Formula; Symmetry; Method; Unit cell volume (Z = 2) [Å³]
monoclinic Ca4PtPd; C2/m, no. 12; hybrid DFT (HSE06); 398.9